Calculated properties

DFT (PBE) predicts that AcIr2B2 (10-10) [P6222, hexagonal] has a γ_surf of 1.1 J/m².

DFT (PBE) gives the (110) surface of SrAc3 [Pm-3m] a γ_surf of 0.6 J/m².

DFT (r2SCAN) predicts that LaIr3B2 (10-11) [P6/mmm, hexagonal] has a γ_surf of 1.5 J/m².

PET-MAD-S 1.6 (machine-learned potential) predicts that RbLiS (100) [P4/nmm, tetragonal] (8.7 Å film) has a γ_surf of 0.4 J/m².

DFT (PBE) gives the (10-10) surface of In6SbAs2P3 [P31m] (19.5 Å film) a γ_surf of 0.4 J/m².

r²SCAN+rVV10 predicts that BaZnBiSb (107) [I4/mmm, tetragonal] has a γ_surf of 0.7 J/m².

DFT (r2SCAN) predicts that La3Mg2Ag3Cd (102) [Amm2, orthorhombic] has a γ_surf of 0.9 J/m².

r²SCAN+rVV10 gives CaPt3O4 (110) [Pm-3n, cubic] a γ_surf of 1.6 J/m².